DFT results

| formula | symmetry | system | theory | result |
|---|---|---|---|---|
| Tl3PmDy2Se6 | No. 12 | - | r2SCAN+rVV10 shifted to the HSE06 gap | refractive index n (λ → ∞) 2.74; optical dielectric constant 7.52; RI at 589 nm 3.00; optical birefringence (λ → ∞) 0.078; Δn(589 nm) 0.101; direct-transition absorption onset at α = 1 × 10⁴ cm⁻¹ 2.77 eV |
| Ti2NbMo | No. 71 | - | DFT-r2SCAN | density ρ 7.04 g cm⁻³; signed distance to the hull of all other phases (positive above) 15 meV atom⁻¹; cohesive energy of the solid 5.41 eV per atom; electronic DOS g(EF) 1.13 per eV per atom |
| PbNbNO2 | No. 108 | - | DFT-HSE06 | mean atomic volume 14.1 Å3/atom |
| SnS2(0001)/cubic HfO2(111) interface, coincidence cell 2 | - | - | r2SCAN+rVV10 with HSE06 band edges | valence-band edge of the film above that of the substrate 0.599 eV; conduction-band edge of the film above that of the substrate -2.55 eV |
| Sc5Ni2 | No. 15 | - | DFT-r2SCAN | second-order elastic constant C11 113 GPa; second-order elastic constant C12 60.2 GPa; second-order elastic constant C13 49.9 GPa; second-order elastic constant C22 111 GPa; second-order elastic constant C23 60.1 GPa; second-order elastic constant C33 111 GPa |
| Ti3AlN(111) surface | No. 221 | a half-occupied layer of N termination above Ti3Al | DFT-r2SCAN | scalar surface stress ½ Tr f (positive if tensile) 1.0 N/m |
| LaIn2Sb | No. 123 | - | r2SCAN+rVV10 | In quadrupolar coupling constant CQ (absolute value) 237 MHz; maximum indium nuclear quadrupole resonance (NQR) frequency 38.4 MHz; electric field gradient Vzz at Sb 22.8 ×10²¹ V/m²; asymmetry parameter of the electric field gradient at Sb 0.00; Sb quadrupolar coupling constant CQ (absolute value) 299 MHz; maximum antimony nuclear quadrupole resonance (NQR) frequency 89.8 MHz |
| C5H7CdCl2N3O3 | No. 2 | - | r2SCAN+rVV10 | second-order elastic constant C44 9.2 GPa; second-order elastic constant C55 6.5 GPa; second-order elastic constant C66 10.0 GPa; second-order elastic constant C14 -0.1 GPa; second-order elastic constant C15 -0.5 GPa; second-order elastic constant C16 -0.1 GPa |